- Cu₄MoTaTi₆ [I4/mmm, #139]: vdW-DF3-opt2 cell volume 357.0 Å³, number of atoms in the cell 24
- BeAg₂SiSe₄ [Pc, #7]: r2SCAN cell volume (16 atoms) 359.4 Å³, volume per atom 22.46 Å³
- Ag₂Li₂SiSe₄ [Ccce, #68]: r2SCAN cell volume (Z = 4) 950.0 Å³
- Al₂Ge₂O₇ [C2/c, #15]: HSE06 cell volume 507.3 Å³, number of formula units Z 4
- SiTeSe [C2/m]: r²SCAN+rVV10 cell volume 381.2 Å³, number of formula units Z 4
- PdPtCoSi₃ [P4mm, #99]: PBEsol cell volume 77.20 Å³, number of formula units Z 1
- Sn₂K₂PSb [P3m1, #156]: PET-MAD-S 1.6 (machine-learned potential) cell volume (6 atoms) 197.8 Å³
- TiNa₂TeO₆ [P3̄1c, #163]: r2SCAN cell volume (Z = 2) 249.2 Å³
- In5Sn [R32]: SevenNet-l3i5 (machine-learned potential) (remark: doubtful: it relaxed to a cell whose proportions differ from the given one's by over 8%) cell volume (hexagonal axes) 498.8 Å³, number of formula units Z 3
- Nb₂Hf₂S₅ [P3m1, #156]: r²SCAN+rVV10 cell volume 156.6 Å³, number of formula units Z 1, volume per atom 17.40 Å³
- AuRhO2 [P63/mmc]: PBEsol cell volume 99.57 Å³, number of atoms in the cell 8, volume per atom 12.45 Å³
- GeSi₅ [Imm2, #44]: r2SCAN cell volume 245.9 Å³, number of atoms in the cell 12, volume per atom 20.49 Å³
- Hg₂BaNa₃ [P6/mmm, #191]: r2SCAN cell volume 188.1 Å³, number of atoms in the cell 6
- Ga₇InP₈ [P3m1, #156]: PET-MAD-S 1.6+D3(BJ) (machine-learned potential) cell volume 329.6 Å³, number of formula units Z 1, volume per atom 20.60 Å³
- Tl3SbS3 [Cm]: r2SCAN cell volume 461.3 Å³, number of formula units Z 2, volume per atom 32.95 Å³
- TlGaO2Cl2 [C2/c]: HSE06+D3(BJ) cell volume (24 atoms) 434.7 Å³
- WVNaCl₆ [P312, #149]: r²SCAN+U cell volume (Z = 1) 230.6 Å³, volume per atom 25.62 Å³
- KAgAl2Cl8 [I-4]: r²SCAN+rVV10 cell volume 595.4 Å³, number of formula units Z 2, volume per atom 24.81 Å³
- CrTl₂NaF₆ [Fm3̄m, #225]: r²SCAN+U cell volume 596.4 Å³, number of formula units Z 4, volume per atom 14.91 Å³
- Ir₂SrAs₂ [I4/mmm, #139]: r2SCAN cell volume 193.9 Å³, number of formula units Z 2
- HfTe [P6₃/mmc, #194]: r2SCAN cell volume 93.03 Å³, number of formula units Z 2
- chalcopyrite TlCuS2 [I-42d]: r2SCAN cell volume 356.5 Å³, number of formula units Z 4
- Ru₂SrS₆ [P3̄1m, #162]: AM05 cell volume 166.4 Å³, number of formula units Z 1, volume per atom 18.49 Å³
- Pd₂SrSi₂ [P4/nmm, #129]: r²SCAN+D3(BJ)-ATM cell volume (10 atoms) 183.0 Å³
- In3NAsSb [Cm]: PET-MAD-S 1.6 (machine-learned potential) cell volume 604.6 Å³, number of formula units Z 4
- Fe₄Hf₃P₄ [Immm, #71]: r2SCAN cell volume 304.7 Å³, number of atoms in the cell 22
- PdHfSb [Pnma, #62]: PBEsol cell volume 226.8 Å³, number of formula units Z 4
- SrNb2O3(PO4)2 [R-3c]: HSE06 cell volume (hexagonal axes, Z = 6) 1283 Å³, volume per atom 13.36 Å³
- TaIBr₃ [Immm, #71]: r²SCAN+D4 cell volume 638.0 Å³, number of formula units Z 4
- iron(IV) fluoride [C2/c, #15]: r²SCAN+U cell volume 500.0 Å³, number of formula units Z 8
- Sr2LaFe2O7 [Cmme]: r2SCAN cell volume 606.2 Å³, number of formula units Z 4
- HfSn3O8 [P3m1]: PBEsol cell volume 348.9 Å³, number of atoms in the cell 12